1. lithium molybdate(IV) (C2/m, No. 12): r²SCAN+U occupation n_4d per Mo atom 3.8, occupied Mo 4d band center relative to the valence band maximum -3.88 eV, occupation n_2p per O atom 5.1, occupied O 2p band center relative to the valence band maximum -3.70 eV
2. HfPd14In (P4/mmm, No. 123): DFT (r2SCAN) occupation n_5d per Hf atom 2.6, band center ε_5d − EF of occupied Hf states -3.32 eV, occupation n_4d per Pd atom 9.3, band center ε_4d − EF of occupied Pd states -2.59 eV, occupation n_5s per In atom 1.1, band center ε_5s − EF of occupied In states -6.55 eV
3. KVP2O7 (P21/c): r²SCAN+U occupation n_2p per O atom 5.0, occupied O 2p band center relative to the valence band maximum -4.53 eV
4. Tl4TeBr2 (I-42d): r²SCAN+rVV10 occupation n_6s per Tl atom 1.9, occupied Tl 6s band center relative to the valence band maximum -4.72 eV, occupation n_6p per Tl atom 1.0, occupation n_5s per Te atom 1.7, occupied Te 5s band center relative to the valence band maximum -10.05 eV, occupation n_5p per Te atom 4.4
5. Cu5Al (Cmmm, No. 65): DFT (r2SCAN) occupation n_3d per Cu atom 9.8, band center ε_3d − EF of occupied Cu states -3.33 eV, occupation n_3p per Al atom 2.7, band center ε_3p − EF of occupied Al states -4.25 eV
6. Cu3GeSe4 (I-42m, No. 121): DFT (r2SCAN) occupation n_3d per Cu atom 9.7, band center ε_3d − EF of occupied Cu states -2.21 eV, occupation n_4s per Ge atom 1.4, band center ε_4s − EF of occupied Ge states -9.70 eV, occupation n_4p per Ge atom 2.2, occupation n_4p per Se atom 4.6
7. Ni7PdSi8 (P-1, No. 2): DFT (r2SCAN) occupation n_3d per Ni atom 8.9, band center ε_3d − EF of occupied Ni states -3.03 eV, occupation n_4d per Pd atom 9.2, band center ε_4d − EF of occupied Pd states -5.05 eV, occupation n_3p per Si atom 2.9, band center ε_3p − EF of occupied Si states -4.71 eV
8. Y3Ag3Zn2 (P-62m, No. 189): DFT (r2SCAN) occupation n_4d per Y atom 2.3, band center ε_4d − EF of occupied Y states -1.90 eV, occupation n_4d per Ag atom 9.8, band center ε_4d − EF of occupied Ag states -5.13 eV, occupation n_3d per Zn atom 9.9, band center ε_3d − EF of occupied Zn states -7.46 eV
9. BaCa3Cu (Pm-3m, No. 221): DFT (r2SCAN) occupation n_5p per Ba atom 6.0, band center ε_5p − EF of occupied Ba states -14.75 eV, occupation n_3d per Cu atom 9.9, band center ε_3d − EF of occupied Cu states -3.10 eV
10. Ca3Zn2In9 (Immm, No. 71): DFT (r2SCAN) occupation n_3d per Zn atom 10, band center ε_3d − EF of occupied Zn states -7.72 eV, occupation n_5s per In atom 1.2, band center ε_5s − EF of occupied In states -5.83 eV, occupation n_5p per In atom 2.5, band center ε_5p − EF of occupied In states -3.10 eV
11. Ba2Ag3Sn5 (P-4m2): DFT (r2SCAN) occupation n_5p per Sn atom 2.9, band center ε_5p − EF of occupied Sn states -2.89 eV
12. Y3O2N (Pnma): DFT (r2SCAN) occupation n_4d per Y atom 1.7, band center ε_4d − EF of occupied Y states -4.07 eV, occupation n_2p per O atom 4.9, band center ε_2p − EF of occupied O states -6.66 eV, occupation n_2p per N atom 4.1, band center ε_2p − EF of occupied N states -4.34 eV